Computed values

formula	symmetry	functional	electrons per atom (filled shells, Ag 4d)	band centre from the Fermi level (filled shells, Ag 4d) [eV]	electrons per atom (filled shells, Au 5d)	band centre from the Fermi level (filled shells, Au 5d) [eV]	electrons per atom (filled shells, Zn 3d)	band centre from the Fermi level (filled shells, Zn 3d) [eV]
Ag3AuZn	#12	DFT-r2SCAN	9.9	-4.91	9.8	-4.68	10	-7.76